Crystal & Space group & Theory & Result & experiment \\
\hline
CaCl$_{8}$Rb$_{6}$ & R$\bar{3}$ & r2SCAN+rVV10 shifted to the HSE06 gap & long-wavelength limit of the optical refractive index n$_{∞}$ 1.58; electronic contribution to the dielectric constant 2.51; refractive index n (λ = 589 nm) 1.60; Δn(λ → ∞) 0.003; optical anisotropy Δn (589 nm) 0.003; Abbe number (ν$_{d}$) 50 & - \\
Ba$_{2}$MnO$_{6}$Ta & C2/c & r2SCAN+U shifted to the HSE06 gap & long-wavelength limit of the optical refractive index n$_{∞}$ 2.18; electronic contribution to the dielectric constant 4.77; refractive index n (λ = 589 nm) 2.30; Δn(λ → ∞) 0.025; optical anisotropy Δn (589 nm) 0.059; threshold energy for direct absorption of 1 per micrometer 2.77 eV & - \\
SbSiTe3 & No. 148 & r2SCAN+rVV10 shifted to the HSE06 gap & long-wavelength limit of the optical refractive index n$_{∞}$ 4.06; electronic contribution to the dielectric constant 16.5; refractive index n (λ = 589 nm) 4.64; Δn(λ → ∞) 0.408; optical anisotropy Δn (589 nm) 0.196; threshold energy for direct absorption of 1 per micrometer 1.19 eV & - \\
Tl2MnTe2 & Ibam & r2SCAN+rVV10 shifted to the HSE06 gap & long-wavelength limit of the optical refractive index n$_{∞}$ 3.26; electronic contribution to the dielectric constant 10.6; refractive index n (λ = 589 nm) 4.34; Δn(λ → ∞) 0.102; optical anisotropy Δn (589 nm) 0.623; threshold energy for direct absorption of 1 per micrometer 1.80 eV & - \\
CrF$_{5}$ (chromium pentafluoride) & P2$_{1}$2$_{1}$2$_{1}$ & r2SCAN+U+rVV10 shifted to the HSE06 gap & long-wavelength limit of the optical refractive index n$_{∞}$ 1.74; electronic contribution to the dielectric constant 3.02; refractive index n (λ = 589 nm) 1.79; Δn(λ → ∞) 0.107; optical anisotropy Δn (589 nm) 0.117; Abbe number (ν$_{d}$) 18 & - \\
NbO(PO$_{4}$) (niobium oxyphosphate) & Pna2$_{1}$ & r2SCAN shifted to the HSE06 gap & long-wavelength limit of the optical refractive index n$_{∞}$ 1.89; electronic contribution to the dielectric constant 3.58; refractive index n (λ = 589 nm) 1.95; Δn(λ → ∞) 0.063; optical anisotropy Δn (589 nm) 0.076; Abbe number (ν$_{d}$) 19 & - \\
CoMg$_{14}$O$_{16}$V & Pmmm & r2SCAN+U shifted to the HSE06 gap & long-wavelength limit of the optical refractive index n$_{∞}$ 1.76; electronic contribution to the dielectric constant 3.08; refractive index n (λ = 589 nm) 1.82; Δn(λ → ∞) 0.058; optical anisotropy Δn (589 nm) 0.183; threshold energy for direct absorption of 1 per micrometer 2.47 eV & - \\
NdRb$_{2}$S$_{4}$Y & P2/m & r2SCAN+rVV10 shifted to the HSE06 gap & long-wavelength limit of the optical refractive index n$_{∞}$ 2.15; electronic contribution to the dielectric constant 4.62; refractive index n (λ = 589 nm) 2.25; Δn(λ → ∞) 0.095; optical anisotropy Δn (589 nm) 0.120; Abbe number (ν$_{d}$) 14 & - \\
Cl$_{8}$NaRbTl$_{2}$ & I$\bar{4}$ & r2SCAN+rVV10 shifted to the HSE06 gap & long-wavelength limit of the optical refractive index n$_{∞}$ 1.81; electronic contribution to the dielectric constant 3.29; refractive index n (λ = 589 nm) 1.87; Δn(λ → ∞) 0.038; optical anisotropy Δn (589 nm) 0.043; Abbe number (ν$_{d}$) 17 & - \\
Cl$_{6}$IrLiTl$_{2}$ & P$\bar{3}$m1 & r2SCAN+rVV10 shifted to the HSE06 gap & long-wavelength limit of the optical refractive index n$_{∞}$ 2.04; electronic contribution to the dielectric constant 4.15; refractive index n (λ = 589 nm) 2.09; Δn(λ → ∞) 0.030; optical anisotropy Δn (589 nm) 0.034; Abbe number (ν$_{d}$) 25 & - \\
CdF$_{9}$Rb$_{3}$Zn$_{2}$ & P$\bar{3}$m1 & r2SCAN shifted to the HSE06 gap & long-wavelength limit of the optical refractive index n$_{∞}$ 1.51; electronic contribution to the dielectric constant 2.28; refractive index n (λ = 589 nm) 1.52; Δn(λ → ∞) 0.000; optical anisotropy Δn (589 nm) 0.000; Abbe number (ν$_{d}$) 87 & - \\
Ba$_{3}$MgO$_{9}$Pa$_{2}$ & P$\bar{3}$m1 & r2SCAN shifted to the HSE06 gap + SOC & long-wavelength limit of the optical refractive index n$_{∞}$ 1.95; electronic contribution to the dielectric constant 3.79; refractive index n (λ = 589 nm) 1.98; Δn(λ → ∞) 0.015; optical anisotropy Δn (589 nm) 0.016; Abbe number (ν$_{d}$) 43 & - \\
SbOF3 & P-1 & r2SCAN+rVV10 shifted to the HSE06 gap & long-wavelength limit of the optical refractive index n$_{∞}$ 1.53; electronic contribution to the dielectric constant 2.35; refractive index n (λ = 589 nm) 1.55; Δn(λ → ∞) 0.036; optical anisotropy Δn (589 nm) 0.039; Abbe number (ν$_{d}$) 49 & - \\
Pb$_{5}$Se$_{6}$Sn & C2/m & r2SCAN+rVV10 shifted to the HSE06 gap & long-wavelength limit of the optical refractive index n$_{∞}$ 4.37; electronic contribution to the dielectric constant 19.1; refractive index n (λ = 589 nm) 5.40; Δn(λ → ∞) 0.003; optical anisotropy Δn (589 nm) 0.179; threshold energy for direct absorption of 1 per micrometer 0.64 eV & - \\
Li2CaIrCl8 & P-1 & r2SCAN+rVV10 shifted to the HSE06 gap & long-wavelength limit of the optical refractive index n$_{∞}$ 2.04; electronic contribution to the dielectric constant 4.16; refractive index n (λ = 589 nm) 1.64; Δn(λ → ∞) 0.294; optical anisotropy Δn (589 nm) 0.605; threshold energy for direct absorption of 1 per micrometer 1.57 eV & - \\
magnetoplumbite-type Ga$_{12}$O$_{19}$Pb & - & r2SCAN shifted to the HSE06 gap & long-wavelength limit of the optical refractive index n$_{∞}$ 1.96; electronic contribution to the dielectric constant 3.85; refractive index n (λ = 589 nm) 2.00; Δn(λ → ∞) 0.020; optical anisotropy Δn (589 nm) 0.020; Abbe number (ν$_{d}$) 39 & - \\
CdTe (cadmium telluride) & P4$_{2}$/mnm & r2SCAN+rVV10 shifted to the HSE06 gap & long-wavelength limit of the optical refractive index n$_{∞}$ 2.60; electronic contribution to the dielectric constant 6.78; refractive index n (λ = 589 nm) 2.92; Δn(λ → ∞) 0.026; optical anisotropy Δn (589 nm) 0.038; threshold energy for direct absorption of 1 per micrometer 1.73 eV & CdTe (phase not stated): refractive index = 2.84 (visible light, region of no absorption); CdTe (zincblende, F-43m): electronic permittivity = 7.18 \\
PbBiO2Br & Cmcm & r2SCAN shifted to the HSE06 gap & long-wavelength limit of the optical refractive index n$_{∞}$ 2.32; electronic contribution to the dielectric constant 5.40; refractive index n (λ = 589 nm) 2.43; Δn(λ → ∞) 0.114; optical anisotropy Δn (589 nm) 0.126; Abbe number (ν$_{d}$) 17 & - \\
SnF3 & Fm-3m & r2SCAN shifted to the HSE06 gap & long-wavelength limit of the optical refractive index n$_{∞}$ 1.54; electronic contribution to the dielectric constant 2.39; refractive index n (λ = 589 nm) 1.58; Abbe number (ν$_{d}$) 20; threshold energy for direct absorption of 1 per micrometer 4.70 eV; calculated excess of the optical onset over the energy gap 0.56 eV & - \\
CuKLa$_{2}$S$_{4}$ & Cmcm & r2SCAN+rVV10 shifted to the HSE06 gap & long-wavelength limit of the optical refractive index n$_{∞}$ 2.35; electronic contribution to the dielectric constant 5.51; refractive index n (λ = 589 nm) 2.52; Δn(λ → ∞) 0.134; optical anisotropy Δn (589 nm) 0.160; threshold energy for direct absorption of 1 per micrometer 3.06 eV & - \\
CsCeCl5 & C2/c & r2SCAN+rVV10 shifted to the HSE06 gap & long-wavelength limit of the optical refractive index n$_{∞}$ 1.84; electronic contribution to the dielectric constant 3.39; refractive index n (λ = 589 nm) 1.93; Δn(λ → ∞) 0.144; optical anisotropy Δn (589 nm) 0.182; Abbe number (ν$_{d}$) 10 & - \\
Br$_{6}$LiSn$_{2}$Tl & R3 & r2SCAN+rVV10 shifted to the HSE06 gap & long-wavelength limit of the optical refractive index n$_{∞}$ 2.24; electronic contribution to the dielectric constant 5.00; refractive index n (λ = 589 nm) 2.43; Δn(λ → ∞) 0.019; optical anisotropy Δn (589 nm) 0.046; threshold energy for direct absorption of 1 per micrometer 2.49 eV & - \\
IrSb2 & P21/c & r2SCAN shifted to the HSE06 gap & long-wavelength limit of the optical refractive index n$_{∞}$ 4.41; electronic contribution to the dielectric constant 19.4; refractive index n (λ = 589 nm) 4.80; Δn(λ → ∞) 0.208; optical anisotropy Δn (589 nm) 0.268; threshold energy for direct absorption of 1 per micrometer 1.29 eV & - \\
AgBiBr$_{6}$Na$_{2}$ & R3 & r2SCAN+rVV10 shifted to the HSE06 gap & long-wavelength limit of the optical refractive index n$_{∞}$ 2.08; electronic contribution to the dielectric constant 4.33; refractive index n (λ = 589 nm) 2.19; Δn(λ → ∞) 0.017; optical anisotropy Δn (589 nm) 0.024; Abbe number (ν$_{d}$) 13 & - \\